Crystal, Space group, System, Functional, Upper cut-off frequency enclosing 50% of the integrated spectral thermal conductivity κ(ω) for 100 nm grains [1/cm], Upper cut-off frequency enclosing 90% of the integrated spectral thermal conductivity κ(ω) for 100 nm grains [1/cm]
BaP4Te2, Pnma, at 300 K, r²SCAN+rVV10, 85, 188